Simulation summary

- Sr3CaS2Cl4 (Pm): HSE06+D3(BJ) unit-cell volume 275.0 Å³, number of formula units Z 1
- CuTa2O6 (P-1): HSE06 (remark: not the ground state) cell volume (Z = 1) 113.1 Å³
- half-Heusler HoNiBi: r2SCAN unit cell volume 263.0 Å³, number of formula units Z 4
- KSmTe2 (R-3m): r²SCAN+rVV10 volume of the conventional unit cell (hexagonal axes, 12 atoms) 434.5 Å³